First-principles data

compound	space group	case	theory	work of adhesion to Ag(001) by r2SCAN+rVV10 [J/m²]	wetting ratio with Ag(001) by r2SCAN+rVV10
BiInHf$_{2}$O$_{8}$	#3	partner: Ag(001)	r2SCAN+rVV10	1.71	0.67